DFT results

tetragonal Ti2TaVN6 (P4mm, no. 99)
functional: r2SCAN meta-GGA
conventional cell volume: 107.8 Å³
number of atoms in the cell: 10

chalcopyrite CdGeAs2
functional: MACE-MPA-0+D3(BJ) (machine-learned potential)
volume of the conventional unit cell: 404.9 Å³
number of formula units Z: 4